First-principles data

Formula	Space group	Method	DOS at the Fermi level (SOC included) [per eV per atom]
Cu<sub>4</sub>NaSb<sub>2</sub>	R-3m	r2SCAN	0.24